Compound	Symmetry	Method	Result
SrAgIn2	Cmcm	DFT-r2SCAN	nearest-neighbour bond length d(Ag–In) 2.91 Å; nearest-neighbour bond length d(Sr–Ag) 3.25 Å
Ca3Pd2P3	Cmcm	DFT-r2SCAN	dNN(P–P) 2.21 Å; nearest-neighbour bond length d(Pd–P) 2.39 Å; nearest-neighbour bond length d(Ca–P) 2.93 Å